Simulation summary

HSE06+D3(BJ) run on Br2La2Sn (P-3m1, trigonal) finished: volume of the unit cell (5 atoms) = 166.6 Å³
DFT-LDA run on CuPt-ordered InGaP2 (R3m) finished: volume of the unit cell (hexagonal axes) = 267.4 Å³, number of formula units Z = 3
BLYP run on LaInSeTe (R3m) finished: volume of the unit cell (hexagonal axes) = 459.3 Å³, number of formula units Z = 3
r2SCAN+rVV10 run on As2GaSb (R3m, rhombohedral) finished: volume of the unit cell (hexagonal axes) = 345.5 Å³, number of formula units Z = 3
DFT (PBE) run on AlB2-type B2Sc finished: volume of the unit cell (3 atoms) = 30.12 Å³, volume per atom = 10.04 Å³
PET-MAD-S 1.6 (machine-learned potential) run on orthorhombic GeMgN2 (Pna21, orthorhombic) finished: volume of the unit cell = 188.1 Å³, number of formula units Z = 4
PET-OMat-S+D3(BJ) (machine-learned potential) run on Cu2S3Si (Imm2, orthorhombic) finished: volume of the unit cell (12 atoms) = 205.1 Å³
DFT (PBEsol) run on BiIO (Pnma, orthorhombic) finished: volume of the unit cell (12 atoms) = 299.4 Å³
r2SCAN+rVV10 run on H2NiO4Sn (P21, monoclinic) finished: volume of the unit cell (16 atoms) = 138.9 Å³
HSE06 hybrid DFT run on AlIn5P6 (P-31m, trigonal) finished: volume of the unit cell (Z = 1) = 241.0 Å³
DFT (PBEsol) run on FeCo3Ni12 (Amm2) finished: volume of the unit cell = 334.5 Å³, number of formula units Z = 2
vdW-DF3-opt2 run on argyrodite-type Ag7AsS6 finished: volume of the unit cell = 1142 Å³, number of atoms in the cell = 56
DFT (PBE) run on Co6PdPtSi8 (R3) finished: volume of the unit cell (hexagonal axes, Z = 3) = 564.1 Å³
r2SCAN+SOC run on ordered Ag2AuTa0.5Nb0.5S4 (P-4m2, tetragonal) finished: volume of the unit cell = 433.9 Å³, number of atoms in the cell = 16
r2SCAN+rVV10 run on C11H11I2N5O4 (C2/c, monoclinic) finished: volume of the unit cell = 1481 Å³, number of formula units Z = 4
r2SCAN+rVV10 run on As2NSr4 (I4/mmm, tetragonal) finished: volume of the unit cell (14 atoms) = 389.1 Å³